Simulation summary

Compound, Symmetry, System, Theory, Remark, Result, experimental value
aluminum iodate, P6₃, -, r2SCAN, -, V_zz at the Al nucleus 0.078 ×10²¹ V/m²; asymmetry parameter of the electric field gradient at Al 0.00; Al NQCC (absolute value) 0.276 MHz; highest ν_NQR(Al) 0.083 MHz; V_zz at the I nucleus -56.4 ×10²¹ V/m²; asymmetry parameter of the electric field gradient at I 0.25, -
CdHgSTe, Pmm2, -, PET-OMAD-S (machine-learned potential), -, lowest ω_opt(Γ) (< 0 if imaginary) 12.55 cm-1, -
Ru₃Ni₂Cu, P4mm, "biaxial ε_∥ = -1.5%, (001) plane", EV93, -, electronic density of states near the Fermi level (within about 0.2 eV) 1.248 states/eV per atom, -
SrBr2, R-3m, -, MS1, -, CBM effective mass 0.37 m_e, -
RbMnF₄, P2₁/c, -, r²SCAN+U, -, saturation magnetization 0.51 T, -
Ti10Si3As3, P-62m, -, r2SCAN, -, volumetric mass density 5.26 g/cm³; E_hull (compound itself excluded from the hull) 15 meV per atom; cohesive energy per atom 5.23 eV/atom; total DOS at the Fermi energy 0.67 per eV per atom, -
Y₂N, R3̄m, -, r²SCAN+rVV10, -, computed monolayer bandgap E_g 0.00 eV, -
"glassy Ti–Zr–Mg–O (20.8 at.% Ti, 9.7 at.% Zr, 4.2 at.% Mg and 65.3 at.% O)", -, -, r²SCAN+rVV10, a learned potential made the glass, high-frequency relative permittivity (ε_∞) 5.04; ε_static 24.8, -
calcium indium sulfide, P4₁22, -, r2SCAN, -, energy above the convex hull 33 meV per atom; cohesive energy per atom 3.89 eV/atom; volumetric mass density 3.90 g/cm³, "CaIn2S4 (spinel, Fd-3m): density = 4.1 g/cm³"
BiTeSe, C2/m, -, r²SCAN+rVV10, -, rigidity modulus 14.3 GPa; modulus of elasticity 37.1 GPa; lateral contraction ratio ν 0.30; volumetric mass density 7.41 g/cm³; incompressibility K 30.2 GPa; elastic anisotropy (universal index) 3.1, -
C10H9ClN2O, P-1, -, r²SCAN+rVV10, -, hole mass 15° off [11̄0] 9.3 m_e; hole mass 2° off [110] 11 m_e; hole effective mass perpendicular to the ab plane 22 m_e, -
Sr2RuO4, I41/acd, -, HSE06, -, computed band gap 0.68 eV, -
Ba5P2O2, Ima2, -, r²SCAN + SOC, -, spin splitting of the valence band 3 meV; conduction-band spin splitting Δ_c 0.00 meV, -
"glassy Si–P–Ge–O (23 at.% Si, 5.8 at.% P, 3.6 at.% Ge and 67.6 at.% O)", -, -, r²SCAN+rVV10, a learned potential made the glass; this method failed its lab check; its conductivities tend to be low, thermal conductivity at 600 K from Allen-Feldman theory 0.919 W/mK, -
Tl₄VF₇, C2/m, -, r²SCAN+U, -, bulk modulus B_0 28 GPa, -
SrZrAu2, P4/mmm, -, PBEsol, -, lowest ω_opt(Γ) (< 0 if imaginary) 64.14 cm-1, -
Pb₄Se₃Te, P4mm, -, LDA, doubtful: the gap is so narrow that the bands may be inverted, CBM effective mass 0.20 m_e, -
Ni4Si3As, Pm, -, r2SCAN, -, atomic volume 12.4 Å³ per atom, -
"Gd₃Si₅/Si (001), with As segregation", -, -, r²SCAN with HSE06 band edges, this method failed its lab check; 4f levels left out, n-type barrier height 0.50 eV; p-type barrier height 0.62 eV, -
Ga8Al3, C2/m, -, r2SCAN, -, elastic stiffness constant C11 74.0 GPa; elastic stiffness constant C12 68.9 GPa; elastic stiffness constant C13 58.0 GPa; elastic stiffness constant C22 63.7 GPa; elastic stiffness constant C23 61.3 GPa; elastic stiffness constant C33 77.8 GPa, -
Ti₇Bi, I4/mmm, -, LDA, -, electronic density of states near the Fermi level (within about 0.2 eV) 1.408 states/eV per atom, -
HfZrCTe, R3m, -, r2SCAN, -, volume-normalised absorption cross-section of a small spherical particle in water over 400–700 nm 13 μm²/μm³; volume-normalised absorption cross-section of a small spherical particle in water over 700–1350 nm 5.6 μm²/μm³, -
Ti₄WIr₃, I4/mmm, -, PBEsol + SOC, -, rms Fermi velocity √⟨v_F²⟩ 0.34 ×10⁶ m/s; logarithmic average phonon frequency ω_log 15 meV; coupling-weighted RMS phonon energy 20 meV; Eliashberg function moment 2∫ω α²F(ω) dω 180 meV²; λ-weighted median phonon energy 13 meV; phonon cutoff energy 43 meV, -
RbLaO₂, R3̄m, for T = 600 K, r2SCAN, -, percentage ratio of third-order to harmonic forces under classical thermal sampling 27; percent of heat-carrying phonon scattering due to four-phonon processes 23; Wigner coherence term as a percentage of total κ_L 12, -
Rb₂P₂S₆, Immm, for T = 300 K, r²SCAN+rVV10, -, Λ_median of heat-carrying phonons 8.5 nm; v_median of heat-carrying phonons 2.0 km/s; median heat-carrier lifetime 4.0 ps, -
Ta2IrO6, P-3m1, -, HSE06, -, bulk modulus B_0 285 GPa, -
Bi2Sn3S6, C2/m, -, r²SCAN+rVV10, -, energy separation between the two highest valence bands 0.26 eV, -
BaY₂S₄, Pnma, mobile electrons, HSE06 + SOC, -, "S (300 K, doping 1e+18 cm⁻³) -422 μV K⁻¹; S (300 K, doping 1e+19 cm⁻³) -230 μV K⁻¹; S (300 K, doping 1e+20 cm⁻³) -81 μV K⁻¹", -
filled β-cristobalite-type CsTaN2, Fd-3m, -, r2SCAN, -, formation energy -1.12 eV/atom, -
Sr2Ag2MnO2Se2, I4/mmm, -, PBEsol, -, c13 50.94 GPa; c33 93.00 GPa; c44 29.30 GPa; highest spin magnetic moment among all atomic sites 3.649 Bohr magnetons; ν (Hill average) 0.290; longitudinal sound velocity v_l (polycrystalline) 4.290 km/s, -
perovskite barium hafnium sulfide, -, positive charge carriers (holes), HSE06 + SOC, -, "S (300 K, doping 1e+18 cm⁻³) 508 μV K⁻¹; S (300 K, doping 1e+19 cm⁻³) 325 μV K⁻¹; S (300 K, doping 1e+20 cm⁻³) 199 μV K⁻¹; S (300 K, doping 1e+21 cm⁻³) 100 μV K⁻¹", -
Sc7Ru3, C2/m, -, r2SCAN, -, mean interband ε″ (800–2500 nm) 32, -